Calculated properties

With revPBE, we obtain for Rh2Si (Pnma) a magnetic moment of 0.00 μB/formula unit.

Calculations on cubic Pu-Sn compound PuSn₃ (Pm3̄m, No. 221) with DFT-PBEsol (remark: not the ground state) yield a net magnetisation of 5.46 μB per formula unit.

With DFT-r2SCAN, we obtain for half-Heusler TiPtGe (F4̄3m, No. 216) a net magnetisation of 0.00 μB per formula unit.

With r²SCAN+rVV10, we obtain for PdSb2 (Pnnm) a magnetic moment per formula unit of 0.00 μB.

With DFT-r2SCAN, we obtain for tetragonal Y-Nb-Co-Sn compound YNbCo₄Sn₂ (I4₁/amd, No. 141) a magnetic moment per formula unit of 4.0 μB.

With r²SCAN+rVV10, we obtain for trigonal CdZrTeO₆ (P312, No. 149) a net magnetic moment of 0.00 μB per formula unit.

With PBEsol+SOC, we obtain for CrPt4 (P-1) a total magnetic moment per formula unit of 0.00 μB.

With DFT-HSE06, we obtain for MgSnN2 (Pna21) a total spin moment of 0.00 μB per formula unit.

With DFT-r2SCAN, we obtain for monoclinic manganese titanium oxide (Mn₂TiO₆) (C2/m, No. 12) a total magnetic moment per formula unit of 0.00 μB.

Calculations on orthorhombic indium gallium sulfide (InGaS₃) (Cmc2₁, No. 36) with HSE06+D3 yield a net moment of 0.00 μB/formula unit.

With DFT-r2SCAN, we obtain for Mn2VS4 (P-1) a total magnetic moment of 0.00 μB/formula unit.

Calculations on orthorhombic copper beryllium oxide (Cu₂Be₂O₅) (P222₁, No. 17) with DFT-r2SCAN yield a total spin moment of 0.00 μB/formula unit.

Calculations on tetragonal potassium indium telluride (KInTe₂) (P4̄m2, No. 115) with r²SCAN+rVV10 yield a magnetic moment of 0.00 μB per formula unit.

Calculations on tetragonal vanadium molybdenum oxide (VMo₂O₆) (P4₂/mnm, No. 136) with DFT-HSE06 yield a net magnetisation of 0.00 μB per formula unit.

With PBE+U, we obtain for orthorhombic Mn₂Sb₂Al₂O₉ (Pbam, No. 55) (remark: another spin order may be lower) a magnetic moment of 8.00 μB per formula unit.

With DFT-r2SCAN, we obtain for tetragonal NaLi₃SiO₄ (I4₁/a, No. 88) a net magnetisation of 0.00 μB per formula unit.

Calculations on SnBrF (Pna21) with DFT-r2SCAN yield a net moment of 0.00 μB/formula unit.

Calculations on Fe3Rh4Cd (Im-3m) with DFT-r2SCAN yield a magnetic moment of 13.47 μB/formula unit.

Calculations on tetragonal CeYO₂Te (I4mm, No. 107) with DFT-r2SCAN yield a magnetic moment of 1.0 μB/formula unit.

Calculations on cubic Th-Cu-Ga compound Th₂CuGa₆ (Fm3̄m, No. 225) with DFT-r2SCAN yield a net magnetic moment of 0.00 μB/formula unit.

With DFT (LDA), we obtain for CrNbAs2Cl2 (P2/m) a magnetic moment of 0.00 μB/formula unit.

With PBE+U, we obtain for tetragonal Eu-Ni-Hg compound Eu₂NiHg₁₀ (I4/mmm, No. 139) (remark: another spin order may be lower) a magnetic moment of 14.49 μB/formula unit.

Calculations on rhombohedral Nb₃Br₈ (triniobium octabromide) (R3̄m, No. 166) with revPBE (remark: it relaxed far from the starting structure; in its own antiferromagnetic order) yield a magnetic moment of 0.00 μB per formula unit.

With DFT-r2SCAN, we obtain for tetragonal scandium indium hydride (Sc₂InH₂) (I4/mmm, No. 139) a magnetic moment of 0.00 μB per formula unit.